Computed values

We ran r2SCAN on SrPdSi (P2<sub>1</sub>3) and found that its energy of the highest-frequency phonon mode is 44 meV.